Calculated properties

hexagonal Mg$_{3}$Sc$_{3}$Au$_{2}$ in P$\bar{6}$2m, no. 189 by PET-OMat-S (machine-learned potential) → lowest optical phonon at the zone centre (negative if imaginary) 58.72 cm⁻¹
Ge3Si5 in R3m, on the lattice of Sn3Si5 by DFT (PBEsol) → lowest optical phonon at the zone centre (negative if imaginary) 67.72 cm⁻¹
monoclinic ruthenium tetroxide (RuO$_{4}$) in C2/c, no. 15, at 1.5 GPa by HSE06+D3 → lowest optical phonon at the zone centre (negative if imaginary) 53.13 cm⁻¹
W5AlN6 in P3m1 by PET-OMat-S (machine-learned potential) → lowest optical phonon at the zone centre (negative if imaginary) 37.28 cm⁻¹